DFT results

Crystal, Space group, Case, Functional, Remark, Result
pyrochlore lutetium pyrogermanate, "Fd-3m, #227", -, GW (G₀W₀@r2SCAN), -, calculated direct band gap 6.20 eV; QP weight at the VBM 0.79; quasiparticle renormalization factor Z at the CBM 0.84; calculated band gap including spin-orbit coupling 5.86 eV; calculated direct band gap with SOC 6.00 eV
CuMnIn4Se8, R3m, -, r2SCAN+rVV10, -, local magnetic moment on Cu -0.12 μ_B; local magnetic moment on Mn 4.08 μ_B
ordered BeSn0.5Ge0.5P2, "I-4, #82", "under biaxial strain of -1.5% in the (001) plane, other dimensions fixed", DFT-r2SCAN, -, lowest optical-branch frequency at the BZ center (negative for an imaginary mode) 119.9 cm-1
double perovskite Ba2LuSbO6, -, -, HSE06+BSE, -, n_BSE(589 nm) 2.092
sodium lithium yttrium selenide Na2LiY3Se6, "C2/m, #12", -, r2SCAN+rVV10, -, CBM effective mass 0.50 m0
chalcopyrite ZnGeAs2, I-42d, "Zn on Ge's site, in the growth that favours it most", r2SCAN with HSE06 band edges, further charges may be stable, formation energy ΔEf with the Fermi level at the center of the bandgap 0.27 eV
wurtzite GeSi, P63mc, -, HSE06 with spin-orbit coupling, -, minimum direct gap minus fundamental gap from HSE06 with spin-orbit coupling 0.17 eV; SOC-induced band gap narrowing (HSE06) 0.07 eV
intermetallic RhPt2Cu, "R-3m, #166", -, DFT-HSE06, -, calculated bandgap energy 0.0 eV
D022-MgAl3, I4/mmm, -, DFT-r2SCAN, -, number of electrons in occupied 3p states per Al atom 2.3; occupied Al 3p band centre relative to EF -3.82 eV
ZrNbZn4, F-43m, -, DFT-r2SCAN, -, volume scaling exponent of the magnetic moment 1.18; K 131 GPa
Tl2CeScTe4, P2/m, -, r2SCAN+rVV10, -, CBM effective mass 1.00 m0
"junction between β-Ga1.25Al0.75O3 and β-Ga1.5Al0.5O3, coherently strained to (010)-oriented β-Ga1.5Al0.5O3", -, -, a dielectric-dependent hybrid + SOC, this method failed a lab check: barrier for holes, valence band offset ΔEv (positive if lower in β-Ga1.5Al0.5O3) -0.037 eV
calcium magnesium ruthenium hydride CaMgRuH6, "F-43m, #216", -, DFT-HSE06, -, calculated bandgap energy 4.2 eV
intermetallic Sr2AgGa3, "Pmm2, #25", -, DFT-r2SCAN, -, average Bader charge of Sr 1.39 e; average Bader charge of Ag -0.83 e; average Bader charge of Ga -0.65 e
Hg6STe5, "C222, #21", -, PET-OMAD-S (machine-learned potential), -, formation enthalpy -0.1 eV/atom
SnSe2, P21, -, DFT-r2SCAN, -, average Se-site bond length (2 nearest neighbors) 2.560 angstrom